Simulation summary

| compound | space group | system | theory | adhesion energy per unit area on MgO(001) at the r²SCAN+rVV10 level [J/m^2] |
|---|---|---|---|---|
| rhombohedral ordered Hf0.5Ti0.5C | R-3m | partner: MgO(001) | r2SCAN+rVV10 | 2.38 |